Simulation summary

Task: estimate the GGA-PBEsol result for AuSbW₂O₈ (space group P2, monoclinic).
Answer: conventional cell volume 159.3 Å³ and number of atoms in the cell 12

Task: estimate the HSE result for Ac₂OH₄ (space group R-3m, rhombohedral).
Answer: unit-cell volume (hexagonal axes) 290.0 Å³ and number of formula units Z 3

Task: estimate the GFN1-xTB (tight binding) result for Co₂Ni₃Si₁₀ (space group C2/m, monoclinic).
Answer: volume of the conventional unit cell (Z = 2) 429.3 Å³

Task: estimate the r²SCAN result for Sc₅In₂Si (space group I4/mcm, tetragonal).
Answer: unit cell volume (32 atoms) 696.3 Å³ and volume per atom 21.76 Å³

Task: estimate the GGA-PBEsol result for AlBN₂ (space group P3m1, trigonal).
Answer: cell volume 32.85 Å³, number of atoms in the cell 4 and volume per atom 8.213 Å³

Q: What does r2SCAN+D3(BJ) give for Ag₂Te₃ (space group R-3m, rhombohedral)?
A: The volume of the conventional unit cell (hexagonal axes) is 379.8 Å³ and the number of formula units Z is 3.

Task: estimate the r²SCAN result for V₂AgN (space group P6₃/mmc, hexagonal).
Answer: cell volume 99.04 Å³ and number of formula units Z 2

Q: What does r2SCAN+rVV10 give for YBiO₂I₂ (space group P4mm, tetragonal)?
A: The unit cell volume (Z = 1) is 145.0 Å³.

Task: estimate the GGA-PBEsol result for BaCoSi (space group P4/nmm, tetragonal).
Answer: unit cell volume (6 atoms) 148.7 Å³

Q: What does EAM (force field) give for WPtNi₂Al₄ (space group R3m, rhombohedral)?
A: The volume of the unit cell (hexagonal axes) is 359.9 Å³ and the number of atoms in the cell is 24.

Q: What does rVV10 give for Cs2SnI6 (space group Fm-3m)?
A: The conventional cell volume (Z = 4) is 1584 Å³ and the volume per atom is 44.00 Å³.

Task: estimate the PET-OMat-S (machine-learned potential) result for strontium copper tungstate (space group I4/m, tetragonal).
Answer: conventional cell volume (20 atoms) 258.6 Å³

Q: What does PET-OMAD-S (machine-learned potential) give for Pb₂HfSnO₆ (space group P4/mmm, tetragonal)?
A: The unit-cell volume is 137.0 Å³ and the number of atoms in the cell is 10.

Q: What does PET-OMat-S (machine-learned potential) give for Ruddlesden-Popper Sr2TiO4 (space group I4/mmm)?
A: The volume of the conventional unit cell (14 atoms) is 195.3 Å³.

Task: estimate the r2SCAN+rVV10 result for Bi₄As₂S₃ (space group C2/m, monoclinic).
Answer: volume of the unit cell (108 atoms) 2924 Å³ and volume per atom 27.07 Å³

Q: What does HSE give for CGe₂Pb₃Si₂ (space group Cm, monoclinic)?
A: The conventional cell volume is 390.3 Å³ and the number of formula units Z is 2.

Q: What does r²SCAN give for Pt₃Pb₇ (space group Im-3m, cubic)?
A: The cell volume is 1018 Å³ and the number of atoms in the cell is 40.

Task: estimate the r²SCAN result for Au₆Zn₅Al (space group C2/m, monoclinic).
Answer: unit-cell volume 376.3 Å³ and number of atoms in the cell 24

Task: estimate the r2SCAN+rVV10 result for Li₈Po₃Te (space group Pm-3m, cubic).
Answer: unit cell volume (12 atoms) 288.8 Å³

Q: What does GGA-PBE give for PtAl (space group P4/mmm, tetragonal)?
A: The unit cell volume is 29.50 Å³ and the number of atoms in the cell is 2.

Q: What does r²SCAN give for HfRh2Ga (space group Immm)?
A: The unit cell volume (8 atoms) is 122.3 Å³.

Q: What does PET-OMAD-S+D3(BJ) (machine-learned potential) give for SbTe₂ (space group C2/m, monoclinic)?
A: The unit-cell volume is 704.9 Å³ and the number of formula units Z is 8.

Task: estimate the r²SCAN result for ThCr2Si2-type YIr₂Si₂.
Answer: cell volume 163.9 Å³ and number of atoms in the cell 10

Task: estimate the GGA-PBEsol result for Al₂B₂PSb₂As (space group Cm, monoclinic) (remark: doubtful: it relaxed to a cell whose proportions differ from the given one's by over 8%).
Answer: unit cell volume (Z = 2) 312.5 Å³